Pd3AuSn2 intermetallic [Pmc2_1] by DFT (r2SCAN) -> cell volume V 209.4 Å³, number of formula units Z 2
TlSnNb2S4 [P-3m1] by r2SCAN+rVV10 -> unit cell volume 343.5 Å³, number of formula units Z 2
W3Hf3Ge2Si [P-62m] by hybrid DFT (HSE06) -> unit cell volume (Z = 1) 151.2 Å³
ScMgAl [Imma] by optB88-vdW -> volume of the conventional unit cell (Z = 4) 242.9 Å³
alpha-zinc molybdate by RPBE (remark: it relaxed far from the starting structure) -> unit cell volume 576.0 Å³, number of atoms in the cell 36
magnesium zinc oxide (MgZnO2) [P3m1] by r2SCAN+rVV10 -> unit cell volume 140.6 Å³, number of formula units Z 3, volume per atom 11.72 Å³
Ga2SeS2 [Cm] by DFT (LDA) -> volume of the unit cell 469.3 Å³, number of atoms in the cell 20
Al2InSb2As [P3m1] by DFT-PBEsol -> volume of the unit cell (6 atoms) 173.4 Å³, volume per atom 28.90 Å³
SnGe6Si [P3m1] by GFN1-xTB (tight binding) -> unit cell volume 199.0 Å³, number of formula units Z 1
Pt3Cd intermetallic [Cmmm] by DFT (r2SCAN) -> unit-cell volume (8 atoms) 128.0 Å³
RuBe2 [P-62m] by DFT (r2SCAN) -> unit cell volume (Z = 3) 94.77 Å³
GaBrCl2 [P1] by rVV10 -> cell volume V (8 atoms) 201.2 Å³
Ta8In [I4/mmm] by hybrid DFT (HSE06) -> cell volume V (18 atoms) 332.8 Å³
K5C3N6 [Im-3m] by DFT (r2SCAN) -> conventional cell volume (28 atoms) 503.2 Å³
Rb2AgInBr6 [Fm-3m] by revPBE+D3(BJ) -> volume of the unit cell (40 atoms) 1330 Å³
Cs5Sr2Bi2Sb [I4mm] by PET-OMat-S+D3(BJ) (machine-learned potential) -> unit cell volume 987.1 Å³, number of atoms in the cell 20, volume per atom 49.35 Å³
Li2MgNi intermetallic [P4mm] by DFT (r2SCAN) -> volume of the conventional unit cell (Z = 1) 63.80 Å³
mohite (dicopper tin trisulfide) by DFT-PBE -> unit cell volume (24 atoms) 494.2 Å³
In3NAs2 [Imm2] by hybrid DFT (HSE06) -> volume of the unit cell 280.0 Å³, number of atoms in the cell 12
LiAuGa2 intermetallic [Fm-3m] by DFT-PBEsol -> cell volume (16 atoms) 251.5 Å³
yttrium nickel silicide (YNi11Si) [C2/m] by DFT (r2SCAN) -> unit cell volume (Z = 2) 307.1 Å³
yttrium gallium nitride (YGaN2) [P-4m2] by DFT (LDA) -> unit cell volume 56.98 Å³, number of atoms in the cell 4, volume per atom 14.25 Å³
Sn7Cd8Cu16SiTe32 [I-42m] by r2SCAN+rVV10 -> unit cell volume 3776 Å³, number of formula units Z 2
calcium hexafluoroplatinate [P-31c] by DFT (r2SCAN) -> cell volume V (Z = 2) 231.8 Å³, volume per atom 14.49 Å³
Se3O4 [P3_121] by r2SCAN+rVV10 -> volume of the unit cell 388.5 Å³, number of atoms in the cell 21
Ir2In3 intermetallic [I4/mmm] by DFT (r2SCAN) -> cell volume (10 atoms) 185.1 Å³
zirconium titanium selenide (Zr2TiSe6) [P-31m] by r2SCAN+D3(BJ) -> unit-cell volume 219.0 Å³, number of atoms in the cell 9
PbAg2GeSe4 [I-4] by DFT-PBE -> unit cell volume 474.7 Å³, number of atoms in the cell 16, volume per atom 29.67 Å³
alpha-CF4 [C2/c] by HSE06+D3 -> unit cell volume 265.1 Å³, number of formula units Z 4, volume per atom 13.26 Å³
magnesium tin boride (MgSnB4) [P6/mmm] by PET-MAD-S 1.6 (machine-learned potential) -> unit cell volume 65.24 Å³, number of formula units Z 1, volume per atom 10.87 Å³
TaNi6Tl intermetallic [P4/mmm] by r2SCAN+rVV10 -> unit-cell volume 99.04 Å³, number of formula units Z 1
bismuth scandate [Pm-3m] by DFT-PBE -> cell volume (5 atoms) 67.74 Å³